{"formula": "CsCl-type cesium bromide", "sg": "Pm3̄m", "measured": "static permittivity 6.67", "xc": "PBE+D3", "static dielectric constant": 7.9}
{"formula": "Al2Se5", "sg": "I4/m", "xc": "AM05", "static dielectric constant": 19.6}
{"formula": "β-beryllium nitride", "xc": "r2SCAN", "static dielectric constant": 17.7}
{"formula": "K₂Mo₂O₇ (potassium dimolybdate)", "sg": "P1̄", "measured": "static permittivity 7.5 (triclinic, ceramic, at microwave frequency)", "xc": "r2SCAN+D4", "static dielectric constant": 10.4}
{"formula": "spinel Lu₂MgSe₄", "xc": "r2SCAN and r2SCAN+rVV10", "static dielectric constant": 11.9}
{"formula": "Nb₂FePdSn₂", "sg": "I4̄2d", "xc": "r2SCAN", "static dielectric constant": 40.3}
{"formula": "ordered Ba₀.₅Ca₀.₅F₂", "sg": "P4/mmm", "xc": "r2SCAN", "static dielectric constant": 8.7}
{"formula": "YLuAl₂O₆", "sg": "R3̄", "xc": "PBEsol", "static dielectric constant": 14.8}